Simulation summary

r2SCAN+U predicts that CaCuPt2O6 (space group C2/m) has an average volume per atom of 13.3 Å3/atom.